{"compound": "tetragonal MgSn2O3", "space_group": "P4/nmm", "method": "LDA", "conventional cell volume [Å³]": 200.9, "number of atoms in the cell": 12}
{"compound": "Mg3AlGaO6", "space_group": "Cm", "method": "MACE-MPA-0 (machine-learned potential)", "unit cell volume [Å³]": 247.9, "number of atoms in the cell": 22, "volume per atom [Å³]": 11.27}
{"compound": "trigonal InGaAlP3", "space_group": "P3m1", "method": "PBE+D3(BJ)", "cell volume (6 atoms) [Å³]": 132.4}
{"compound": "tetragonal HoAgTe2", "space_group": "P-421m", "method": "r²SCAN", "volume of the unit cell (8 atoms) [Å³]": 238.8}